First-principles data

Within r2SCAN+rVV10, As₃O₂S₃ (I4/mmm) is found to have a density of 4.58 g/cm³, an energy above competing phases of 304 meV/atom and a cohesive energy of 3.34 eV/atom.
Within HISS, CTe2 (Cmce) (at 4 GPa) is found to have a computed band gap of 0.00 eV.
Within r2SCAN meta-GGA, Ba₂Pt₄Zn₃Sn (P-4m2) is found to have an electrons per atom (filled shells, Sn 5s) of 1.6, a band centre from the Fermi level (filled shells, Sn 5s) of -7.54 eV, an electrons per atom (filled shells, Sn 5p) of 3.0 and a band centre from the Fermi level (filled shells, Sn 5p) of -3.45 eV.
A (110)-oriented surface of MnCo₃Ga₄ (P4/mmm) (5.9-Å-thick slab) was studied in HSE06 hybrid DFT, where its computed band gap equals 0.00 eV.
SrMgAl2 (R3m) was studied in GGA-PBEsol (remark: doubtful), where its Drude plasma energy (along c) equals 4.224 eV.
Na5Cm4Si4O17 (I-4) was studied in r2SCAN meta-GGA, where its site moments (Cm) equals 6.28 μB.
Within r2SCAN meta-GGA, cubic erbium trihydride is found to have an interband ε2 (0.5 eV) of 17, an interband ε2 (0.75 eV) of 8.9, an interband ε2 (1 eV) of 6.7, an interband ε2 (1.25 eV) of 6.4, an interband ε2 (1.5 eV) of 7.1 and an interband ε2 (2 eV) of 14.
Within HSE06 hybrid DFT, Ba 3d5/2 in cubic perovskite BaNbO₃ is found to have a binding energy from the Fermi level of 776.40 eV.